Computed values

Calculations on BaPdPbSi2 (I4mm) with DFT-PBEsol yield a volume of the conventional unit cell of 226.0 Å³ and a number of atoms in the cell of 10.

Calculations on delafossite copper scandium oxide (R-3m, No. 166) with DFT-r2SCAN yield a unit cell volume (hexagonal axes, Z = 3) of 152.5 Å³.

Calculations on In2PbF4 (I4/mmm) with vdW-DF3-opt1 yield a unit cell volume (14 atoms) of 262.3 Å³ and a volume per atom of 18.74 Å³.

Calculations on Rb3TlGa4Se4Te4 (C222, No. 21) with MACE-MPA-0 (machine-learned potential) yield a unit cell volume of 1052 Å³ and a number of formula units Z of 2.

With DFT-PBEsol, we obtain for AlIn2GaTeSeS2 (Pm) a volume of the conventional unit cell of 193.1 Å³, a number of formula units Z of 1 and a volume per atom of 24.13 Å³.

With DFT-PBEsol, we obtain for Ge8Si7C (R3m, No. 160) a cell volume V (hexagonal axes) of 967.9 Å³ and a number of formula units Z of 3.

Calculations on stillwellite-type lead borophosphate with DFT-HSE06 yield a volume of the unit cell of 288.0 Å³, a number of atoms in the cell of 24 and a volume per atom of 12.00 Å³.

Calculations on Sm3CuGeS7 (P63) with DFT-r2SCAN yield a conventional cell volume of 511.0 Å³, a number of atoms in the cell of 24 and a volume per atom of 21.29 Å³.

Calculations on Cs3Tl(SO4)2 (Pmn21, No. 31) with DFT-r2SCAN yield a conventional cell volume (Z = 2) of 554.4 Å³.

With PET-OMat-S (machine-learned potential), we obtain for VCr (Imma) a unit-cell volume (Z = 4) of 99.06 Å³.

Calculations on L12 LaPb3 with DFT (LDA) yield a volume of the unit cell (Z = 1) of 112.6 Å³.

Calculations on Gd3Fe5O12 (Ia-3d) with DFT-PBEsol (remark: doubtful: the run may have ended in a false, metastable or unconverged electronic or spin state) yield a unit cell volume (160 atoms) of 1831 Å³.